Task: estimate the PBE+U result for Sr4VNbO8 [Cmmm].
Answer: magnetic moment per formula unit 0.00 μB